At the r2SCAN level, Fe2Rh3Al (#65) shows a CIELAB lightness L* of 79, a redness (a*) of 1, a b* (CIELAB color) of 0.00 and a colour coordinate C* (CIELAB) of 1.
At the BLYP level, CaAu4In2Sn (#166) shows a DOS near EF (about ±0.2 eV) of 0.351 states/eV per atom.
According to PBEsol, Pb3CdSe4 (#12) (-0.75% isotropic strain within the (010) plane) has a lowest optical phonon frequency at Γ (imaginary shown as negative) of 47.93 cm-1.
According to r2SCAN+SOC, valence-band holes in FeOCl-type titanium nitride iodide (remark: The undoped crystal's own electrons and holes change the coefficient by 10 μV/K or more up to 10¹⁹ per cm³ at 300 K, up to 10²⁰ at 600 K and up to 10²⁰ at 900 K, and the second set's often at heavier doping and lower temperature too. Those values, of which some even have their sign reversed, hang on the gap, and on giving electrons and holes the same relaxation time. r2SCAN usually makes a gap too narrow. HSE06 gives these bands a gap of 0.47 eV) has a Seebeck coefficient α for a doping density of 1e+18/cm³ at 600 K of -5 μV/K, a Seebeck coefficient α for a doping density of 1e+19/cm³ at 600 K of 33 μV/K, a Seebeck coefficient α for a doping density of 1e+20/cm³ at 600 K of 147 μV/K and a Seebeck coefficient α for a doping density of 1e+21/cm³ at 600 K of 117 μV/K.
At the HSE06 level, a (100)-oriented surface of zirconium tetrachloride (ZrCl4) (#13) (outermost layer Cl, subsurface Cl and Zr, from the bulk band edges) shows a surface electron affinity χ of 4.03 eV.
At the r2SCAN+rVV10 level, gold(III) selenide (Au2Se3) (#15) shows an electron effective mass m* of 0.64 m_0.
At the r2SCAN+rVV10 level, a (310)-oriented surface of Sc5Te4 (#87) (outermost layer Te, subsurface Sc, Te and Sc) shows a surface formation energy of 0.64 J m⁻².
According to PBEsol, Ru7Co (#225) has a mean atomic volume of 13.0 Å³/atom.
At the r2SCAN level, Ti2Ta3Mo4 (#164) shows an electric field gradient Vzz at Ti of 0.11 ×10²¹ V/m², a η of the EFG at Ti of 0.00, a Ti quadrupolar coupling constant CQ (absolute value) of 0.676 MHz and a highest NQR transition frequency for Ti of 0.145 MHz.
At the r2SCAN level, GdBiO4 (#14) (600 K) shows a cubic anharmonic force as a percentage of the harmonic force at classical thermal displacements of 22, a percent of heat-carrying phonon scattering due to four-phonon processes of 19 and an off-diagonal contribution to lattice thermal conductivity in percent of 29.
According to r2SCAN, hafnium oxysulfate (HfO(SO4)) (#62) has an electron m* (∥ b) of 0.45 m_0, an electron effective mass along c of 3.6 m_0 and an effective electron mass in the a direction of 5.3 m_0.
According to HSE06, PtGeO4 (#10) has a calculated min. direct gap of 1.41 eV, a calculated band gap including spin-orbit coupling of 1.67 eV and a calculated lowest direct energy gap with spin–orbit effects of 1.67 eV.
According to r2SCAN, Ca2IrCuGa (#44) has an elastic modulus c11 of 137 GPa, an elastic modulus c12 of 43.9 GPa, an elastic modulus c13 of 66.6 GPa, an elastic modulus c22 of 97.8 GPa, an elastic modulus c23 of 42.5 GPa and an elastic modulus c33 of 140 GPa.
At the r2SCAN level, ordered CaMg0.5Zn2.5 (#63) shows an optical reflectivity R at 450 nm of 59 %, an optical reflectivity R at 550 nm of 70 %, an optical reflectivity R at 633 nm of 75 % and an optical reflectivity R at 650 nm of 76 %.
At the SOGGA level, tetragonal BaTiO3 (P4mm) (-0.8% biaxial strain in the (110) plane) shows a calculated Eg of 1.83 eV. In experiments on BaTiO3 (P4mm), the band gap is 3.3 eV (n-type).
At the r2SCAN level, CaPtAl4Ge2 (#166) shows an electric field gradient Vzz at Ca of 0.14 ×10²¹ V/m², a η of the EFG at Ca of 0.00, a Ca quadrupolar coupling constant CQ (absolute value) of 0.136 MHz, a highest NQR transition frequency for Ca of 0.029 MHz, an electric field gradient Vzz at Ge of -0.96 ×10²¹ V/m² and a η of the EFG at Ge of 0.00.
At the r2SCAN+rVV10 level, FrYS2 (#194) shows an electron effective mass m* of 0.49 m_0.
According to PBEsol, ScGaO3 (#12) has an incompressibility of 153 GPa.
At the r2SCAN+rVV10 level, Cu2CdSnTe2S2 (#42) shows a centroid of the Cu-projected phonon DOS of 113 cm-1, a centroid of the Cd-projected phonon DOS of 95 cm-1, a centroid of the Sn-projected phonon DOS of 134 cm-1, a centroid of the Te-projected phonon DOS of 117 cm-1 and a centroid of the S-projected phonon DOS of 241 cm-1.
At the r2SCAN+SOC level, In2TeSe2 (#109) shows an intrinsic carrier density at 900 K of 1.5e+15 cm⁻³.
At the PBEsol level, BaInPdCd (#160) shows an incompressibility of 45 GPa.
At the r2SCAN with HSE06 band edges level, a Br substitutional on S in MgMo3S4 (#2) (2i, frac. coords. 0.21 0.67 0.2, growth conditions minimizing the defect's E_form) shows an energy of formation for net charge +1 with the electron chemical potential at the VBM of 0.56 eV, an energy of formation for net charge 0 with the electron chemical potential at the VBM of 2.42 eV and an energy of formation for net charge -1 with the electron chemical potential at the VBM of 4.35 eV.
According to PBEsol, B2NP (#156) (external pressure of 16 GPa) has a lowest optical phonon frequency at Γ (imaginary shown as negative) of 258.4 cm-1.
At the HSE06 level, KTlUO4 (#107) shows a calculated min. direct gap of 3.83 eV, a calculated band gap including spin-orbit coupling of 3.00 eV and a calculated lowest direct energy gap with spin–orbit effects of 3.52 eV.
According to r2SCAN+U, SrNiSi2O6 (C2/c) has a phonon cut-off frequency ν_max of 1132 cm-1, a frequency of the highest longitudinal optical (LO) mode at the Γ point of 1104 cm-1, an average phonon frequency of 457 cm-1, a Debye temperature from the mean phonon frequency of 876 K, a largest phonon band gap of 155 cm-1 and an E_ZPE of 84.9 meV atom⁻¹.
According to anisotropic Eliashberg theory in r2SCAN, ZrRh (#63) has an anisotropic Eliashberg Tc with the r2SCAN functional (incl. SOC correction, if any) of 1.7 K.
At the r2SCAN shifted to the HSE06 gap level, Ag2RhF8 (#12) shows a calculated onset energy in excess of the band gap Eg of 0.18 eV, a photon energy at which the direct absorption coefficient reaches 10 μm⁻¹ of 1.98 eV and an ideal PCE at 0.5 μm absorber thickness (direct transitions only) of 22.9 %.
According to r2SCAN, ScFeZn (#74) has an electric field gradient Vzz at Sc of -1.90 ×10²¹ V/m², a η of the EFG at Sc of 0.33, a Sc quadrupolar coupling constant CQ (absolute value) of 10.1 MHz, a highest NQR transition frequency for Sc of 2.14 MHz, an electric field gradient Vzz at Fe of -5.21 ×10²¹ V/m² and a η of the EFG at Fe of 0.23.
At the LDA level, nitrosyl fluoride (NOF) (#19) shows a calculated direct band gap of 3.214 eV.
At the LDA level, Ga2Al2B2Sb5P (C2) shows a calculated Eg of 0.00 eV.
According to HSE06, BaMn2N2 (#139) has a calculated Eg of 1.31 eV.
At the HSE06 level, Fr3AlH6 (#225) shows a calculated min. direct gap of 3.70 eV, a calculated band gap including spin-orbit coupling of 2.92 eV and a calculated lowest direct energy gap with spin–orbit effects of 3.71 eV.